Formula  Symmetry  Functional  Effective density of valence states at 300 K [per cm³]  Distance to the next valence band of its spin [eV]  Distance to the valence top of the other spin [eV]
CsCdRuBr6  C2  r2SCAN+rVV10  6.4e+20  0.00  0.33
Cs6VCl8  Fm-3m  r2SCAN+U+rVV10  1.5e+21  0.00  2.32